Computed values

compound & symmetry & system & theory & remark & result \\
\hline
Sr2MgBi2 & Cmc21 & - & r²SCAN & - & a 4.872 Å; unit-cell parameter b 18.21 Å; c lattice constant 8.107 Å; crystallographic density Dx 5.703 g/cm³; mean distance to the closest neighbouring atom 3.118 Å \\
Ta3ReS8 & P-6m2 & +3% equibiaxial strain in (0001) & r2SCAN+D3(BJ) & - & volume 20.1 Å^3/atom \\
InGaO3 II & - & - & a model fitted to full electron-phonon transport (PBEsol, on bands fitted to HSE06's) & - & maximum n-type power factor (direction-averaged, from a model fitted to full matrix elements) 4.4 μW/(cm K²) \\
La2Pt4CuSn3 & P-4m2 & - & r²SCAN & - & ΔHf -0.88 eV per atom \\
InTa3Se6 & P63/mcm & - & r2SCAN+rVV10 & - & normalized first moment of the occupied Se 4p projected density of states about EF -3.40 eV \\
RaCrS3 & P63/mmc & - & r²SCAN & - & DOS at the Fermi level 0.99 per eV per atom \\
BaCu3Ti4O12 & Im-3 & - & r²SCAN & has imaginary modes & phonon ω_min (imaginary modes negative) -89 cm⁻¹; ω_max 718 cm⁻¹ \\
Ba3Fe2TiO9 & P63mc & T/K = 300 & r2SCAN+U & - & κ_lat 3.3 W/m-K; phonon thermal conductivity of the isotopically pure crystal 3.3 W/m-K; phonon thermal conductivity κph in grains of size 100 nm 2.5 W/m-K; lattice thermal diffusivity (D_lat) 1.3 mm²/s; constant-volume heat capacity 2.60 MJ/(m³ K); heat-capacity-weighted phonon–phonon linewidth in per cent of frequency 2.8 \\